| formula | space group | case | measured | theory | remark | result |
|---|---|---|---|---|---|---|
| molybdenum tin oxide (MoSnO4) | P213 | (001) in-plane biaxial strain of +3%, no out-of-plane cell relaxation | - | r2SCAN meta-GGA | - | lowest zone-center optical phonon frequency (negative if imaginary) 40.31 cm^-1; average high-frequency dielectric constant 4.086; isotropically averaged refractive index n(λ → ∞) 2.022 |
| tantalum nitride | P-6m2 | H interstitial migration, WC-type | - | r2SCAN meta-GGA | - | E_mig along [0 0 1] 1.81 eV; upper limit on E_mig for 3D diffusion 2.59 eV |
| MgS | R3m | electrons | - | r²SCAN + SOC | - | maximum PF/τ at 300 K with a Seebeck coefficient of at least 100 μV/K in magnitude 2.2 ×10¹⁰ W/(m K² s) |
| tantalum manganese phosphide (TaMnP) | P-62m | - | - | r2SCAN meta-GGA | - | V/N 13.3 Å³ per atom |
| strontium manganese arsenide (Sr2Mn12As7) | P-6 | - | - | HSE06 hybrid DFT | - | calculated electronic band gap 0.00 eV |
| Na-Hf-Ta-Bi compound NaHfTa4Bi | P4/nmm | - | - | r²SCAN+rVV10 | - | ρ 12.40 g/cm3; decomposition energy (negative if stable) 98 meV per atom; energy of cohesion 6.31 eV atom⁻¹; density of states at the Fermi energy 0.88 per eV per atom |
| titanium indium oxide (Ti9In3O2) | C2 | - | - | r2SCAN meta-GGA | - | d ln M/d ln V 5.06; bulk modulus 128 GPa |
| orthorhombic cesium lead bromide | - | - | - | r²SCAN+rVV10 | - | largest phonon frequency in the Brillouin zone 159 cm^-1; centroid of the phonon DOS 67 cm^-1; Debye temperature from the mean lattice vibrational frequency 129 K; largest gap in the phonon spectrum 14 cm^-1; phonon zero-point energy E_ZP 12.5 meV per atom; constant-volume specific heat capacity at 298 K 0.213 kJ/(kg K) |
| SrPdSi | P213 | holes | - | HSE06 + SOC | - | S at carrier concentration 1e+18 cm⁻³ and T = 900 K 25 μV K⁻¹; S at carrier concentration 1e+19 cm⁻³ and T = 900 K 25 μV K⁻¹; S at carrier concentration 1e+20 cm⁻³ and T = 900 K 25 μV K⁻¹; S at carrier concentration 1e+21 cm⁻³ and T = 900 K 27 μV K⁻¹ |
| zinc hexafluorostannate | R-3 | F-site vacancy (VF) | - | HSE06 hybrid DFT | - | (1+/0) donor level above the valence band 4.76 eV; (1+/0) donor level below the conduction band 1.60 eV; (0/1-) acceptor level above the valence band 4.91 eV; (0/1-) acceptor level below the conduction band 1.44 eV |
| CeAl(BO3)2 | R-3 | - | - | r²SCAN+U shifted to the HSE06 gap | - | RI at 589 nm (polarization ⊥ c) 1.75; n_c(589 nm) 1.70 |
| cesium thallium vanadium fluoride (Cs2TlV3F12) | P-1 | - | - | r²SCAN+U | - | magnitude of the V spin magnetic moment with spin-orbit coupling 1.51 μB; spin contribution to the total magnetic moment with SOC 6.00 μB per formula unit |
| strontium peroxide | I4/mmm | - | a = 3.57, c = 6.63 Å (tetragonal, X-ray diffraction) | r²SCAN0 | - | cell length a 3.523 Å; lattice parameter c 6.608 Å |
| film of rhombohedral MgTiO3 (10-14) on cubic Bi4Si3O12 (110) | - | - | - | r²SCAN+rVV10 with HSE06 band edges | - | E_v(MgTiO3) - E_v(Bi4Si3O12) -1.13 eV |
| Ag3In | Pmmn | - | - | r2SCAN meta-GGA | - | real relative permittivity (n² − k²) at 633 nm -14; optical dielectric constant (imaginary part, 633 nm) 5.3 |
| Ce4B4At5 | C2/m | - | - | r²SCAN+rVV10 | - | enthalpy of formation -1.05 eV atom⁻¹ |
| film of PbFCl-type NdSF (001) on cubic GaAs (110), coincidence cell 2 | - | - | - | r²SCAN+rVV10 with HSE06 band edges | 4f levels left out | E_v(NdSF) - E_v(GaAs) -2.01 eV; E_c(NdSF) - E_c(GaAs) -1.26 eV |
| InV(PO4)2 | C2/m | at 300 K | - | r²SCAN+U | - | lattice thermal conductivity along the a axis 8.8 W m-1 K-1; LTC along the b-axis 14 W m-1 K-1; LTC along the c-axis 9.4 W m-1 K-1 |
| Sc4SiSe3(100) slab | I4/mmm | 13.5 Å thick | - | GGA-PBEsol | - | work function Φ 3.39 eV |
| cesium nitrite | P3121 | Ca substituting for Cs (CaCs), in equilibrium with the competing phases the host would decompose into | - | r²SCAN with HSE06 band edges | - | midgap formation energy 2.42 eV |
| scandium osmium oxide (Sc3OsO) | Cmcm | - | - | r2SCAN meta-GGA | - | DOS at the Fermi level 0.69 per eV per atom |
| calcium magnesium oxide (CaMg3O4) | Cmmm | holes | - | r²SCAN + SOC | - | S at carrier concentration 1e+18 cm⁻³ and T = 900 K 815 μV K⁻¹; S at carrier concentration 1e+19 cm⁻³ and T = 900 K 617 μV K⁻¹; S at carrier concentration 1e+20 cm⁻³ and T = 900 K 421 μV K⁻¹; S at carrier concentration 1e+21 cm⁻³ and T = 900 K 237 μV K⁻¹ |
| thallium magnesium vanadium bromide (TlMgVBr6) | C2 | - | - | r²SCAN+U+rVV10 | - | main component V_zz of the EFG tensor at V 6.29 ×10²¹ V/m²; V quadrupolar asymmetry parameter η_Q 0.90; magnitude of e²qQ/h at the V site 7.91 MHz; highest-frequency V NQR line 1.55 MHz |
| SnGeTe2(100) slab | Fdd2 | 10.8 Å thick | - | r2SCAN meta-GGA | - | E_vac − E_VBM 4.68 eV |